- ferroelectric strontium bismuth niobium oxide, Nb vacancy (VNb): HSE06 charge-state transition level (+/0) referenced to the VBM 0.95 eV, charge-state transition level (+/0) under the CBM 2.69 eV, charge-state transition level (0/-) referenced to the VBM 1.45 eV, charge-state transition level (0/-) under the CBM 2.18 eV, charge-state transition level (-/2-) referenced to the VBM 1.69 eV, charge-state transition level (-/2-) under the CBM 1.95 eV
- F-43m ZnS(110) with a R-3m RbHoO2(10-14) overlayer: r2SCAN+rVV10 work of separation W_sep 0.686 J m-2, closest atomic contact across the interface 1.95 Å, interface dipole (ID) -2.64 eV
- rubidium aluminum phosphide (Rb3AlP2) [Ibam, orthorhombic]: r2SCAN+rVV10 formation energy relative to the convex hull 12 meV/atom, atomization energy per atom 2.82 eV atom⁻¹, density 3.06 g/cm³
- La4CuGe8 [Pmm2]: r2SCAN C_abs/V of a small sphere in water (400–700 nm) 16 μm²/μm³, C_abs/V of a small sphere in water (700–1350 nm) 5.3 μm²/μm³
- sodium samarium bismuth selenide (Na2SmBiSe4) [P2/m, monoclinic]: r2SCAN+rVV10 (remark: 4f levels left out) theoretical direct gap E_g^dir 2.18 eV
- SrAu6In4 [P-6], (10-10) surface, ending in Au over In, In, Au, Au and Sr: r2SCAN work function 4.19 eV
- TiN (titanium mononitride) [P-62m, hexagonal], constrained to the TiO lattice: GFN1-xTB (tight binding) minimum optical phonon frequency ω_min at the Γ point (imaginary modes negative) 132.2 1/cm
- Zr2N2AtI [C2/c]: DD-r2SCANH theoretical band gap 2.23 eV
- GdNiO3 [R-3c]: r2SCAN+U ε′(633 nm) 2.0, ε″(633 nm) 4.7
- CaIrO3 [Cmcm]: r2SCAN0 spin magnetic moment μ_S on the iridium atom 0.51 μ_B
- C8H16N6S2 [C2/c]: r2SCAN+rVV10 formation energy relative to the convex hull 187 meV/atom, atomization energy per atom 4.26 eV atom⁻¹, density 1.48 g/cm³
- Zr4Zn3 [P6/mmm]: r2SCAN (remark: metallic, and in good metals electrons carry most of the heat) Pugh's ductility index (B/G) 1.98, longitudinal wave speed c_L 4.94 km/s, transverse acoustic velocity 2.72 km/s, mean sound speed 3.03 km/s, θ_Debye 339 K, minimum lattice thermal conductivity 0.82 W/m-K
- lead bismuth telluride (PbBi2Te4) [C2/c, monoclinic]: HSE06 theoretical direct gap E_g^dir 1.51 eV
- AgGaO8Se2 [C2/m, monoclinic], constrained to the AgInSe2O8 lattice: MS2 theoretical direct gap E_g,dir 1.466 eV
- copper nickel oxide (Cu3NiO6) [Cmmm, orthorhombic]: r2SCAN density 5.90 g/cm³, E_hull (compound itself excluded from the hull) 107 meV/atom, atomization energy per atom 3.97 eV atom⁻¹, DOS at E_F 0.19 per eV per atom
- Li2Nb2SeS3 [P3m1], at 300 K: r2SCAN intragranular κ_lat along the a axis (grain size 100 nm) 10 W/m-K, κ_L along b in a single 100 nm grain 10 W/m-K, intragrain lattice thermal conductivity along c for a grain size of 100 nm 0.85 W/m-K
- AsLa2LiO6 [C2, monoclinic]: r2SCAN net magnetization 0.00 μB per atom
- zinc hafnium sulfide (ZnHf2S4) [Fd-3m, cubic]: r2SCAN average volume per atom 20.1 Å^3/atom
- Ca3Cu3O16P4 [P21/c, monoclinic]: r2SCAN formation energy relative to the convex hull 0.0 meV/atom, atomization energy per atom 5.38 eV atom⁻¹, density 3.61 g/cm³
- wurtzite-derived MoN4Zn3, (010)-oriented surface, terminated by Zn2N2 over ZnMoN, from the bulk band edges: r2SCAN surface electron affinity (EA) 3.22 eV
- N2O3Y4 [C2/m, monoclinic]: MACE-MPA-0 (machine-learned potential) (remark: without LO-TO splitting) top zone-centre optical mode 662 1/cm
- vacancy-ordered double perovskite cesium hexabromotellurate [Fm-3m, cubic]: r2SCAN+rVV10 specific heat c_v at 298 K 0.252 J/g·K
- R-3m ScAlCO(10-11) with a R-3m PtCoO2(01-12) overlayer: r2SCAN+rVV10 closest atomic contact across the interface 1.98 Å, interface dipole (ID) 2.06 eV
- F5N2Sb [Immm, orthorhombic], hole carriers: r2SCAN + SOC (remark: The holes are so heavy that they may hop rather than move in bands, which the calculation assumes) Seebeck coefficient at 600 K and a carrier concentration of 1e+18 cm⁻³ 862 uV/K, Seebeck coefficient at 600 K and a carrier concentration of 1e+19 cm⁻³ 663 uV/K, Seebeck coefficient at 600 K and a carrier concentration of 1e+20 cm⁻³ 465 uV/K, Seebeck coefficient at 600 K and a carrier concentration of 1e+21 cm⁻³ 265 uV/K